Simulation summary

Q: What does r²SCAN+U give for MnF4 (space group I41md)?
A: The mean spins with what they induce (Mn) is 3 μB.

Task: estimate the r²SCAN result for Ca6RuN5 (space group Cmcm) (remark: Some of its fitted couplings may be false, so none of these values can be relied on).
Answer: mean spins with what they induce (Ru) 1 μB

Q: What does r²SCAN give for BaBiOsO6 (space group P312)?
A: The mean spins with what they induce (Os) is 0.99 μB.

Task: estimate the r²SCAN result for CaMn2As2 (space group P-3m1).
Answer: mean spins with what they induce (Mn) 4.64 μB

Q: What does r²SCAN+U give for tetragonal NiSnTaO6 (space group P42nm)?
A: The mean spins with what they induce (Ni) is 1 μB.

Q: What does r²SCAN+rVV10 give for triclinic C14H28MnN2O12S2 (space group P-1)?
A: The mean spins with what they induce (Mn) is 5 μB.

Q: What does r²SCAN+rVV10 give for Fr2TaI6 (space group I4/mmm)?
A: The mean spins with what they induce (Ta) is 1 μB.

Q: What does r²SCAN+rVV10 give for monoclinic manganese disulfide (space group C2/m)?
A: The mean spins with what they induce (Mn) is 3 μB.

Q: What does r²SCAN+U give for MgNiSi2O6 (space group C2/c)?
A: The mean spins with what they induce (Ni) is 2 μB.

Task: estimate the r²SCAN result for tetragonal Ca2IrN2 (space group I4/mmm).
Answer: mean spins with what they induce (Ir) 0.51 μB

Task: estimate the r²SCAN result for cubic Ba2MnSbO6 (space group Fm-3m).
Answer: mean spins with what they induce (Mn) 3.99 μB

Q: What does r²SCAN give for Bi2FeO6 (space group P42/mnm)?
A: The mean spins with what they induce (Fe) is 4.36 μB.

Q: What does r²SCAN+U give for triclinic NiV(BO3)2 (space group P-1)?
A: The mean spins with what they induce (Ni) is 2 μB and the mean spins with what they induce (V) is 1 μB.

Q: What does r²SCAN+U+rVV10 give for tetragonal K3CuCl5 (space group I422)?
A: The mean spins with what they induce (Cu) is 1 μB.

Task: estimate the r²SCAN result for tetragonal ordered Hf0.25Ti0.75Mn (space group P4/mmm).
Answer: mean spins with what they induce (Mn) 1.96 μB

Task: estimate the r²SCAN result for orthorhombic SrAcCuO4 (space group Cmcm).
Answer: mean spins with what they induce (Cu) 1.18 μB

Task: estimate the r²SCAN result for TlRa2LaCu2O7 (space group Pmm2).
Answer: mean spins with what they induce (Cu) 0.61 μB

Q: What does r²SCAN+U+rVV10 give for monoclinic Pb5CuBr12 (space group C2/m)?
A: The mean spins with what they induce (Cu) is 1 μB.

Q: What does r²SCAN+U+rVV10 give for monoclinic RbK2CrCl6 (space group P21/c)?
A: The mean spins with what they induce (Cr) is 3 μB.

Q: What does r²SCAN give for triclinic CsAg2IrCl8 (space group P-1)?
A: The mean spins with what they induce (Ag) is 0.62 μB and the mean spins with what they induce (Ir) is 0.71 μB.